First-principles data

r2SCAN run on E-type europium pyrosilicate [No. 62] finished: magnetic moment per formula unit = 12.00 μB